Simulation summary

MS2 gives Sn2Ge2TeSSe2 [No. 6] ((1+1) SL) (remark: doubtful: it includes the strain energy of another functional's geometry) a formation energy of -0.27 eV per atom.

DFT-r2SCAN predicts that Ta3VO10 [Amm2] (remark: doubtful) has a hole mass (harmonic mean over directions) of 4.199 m_e.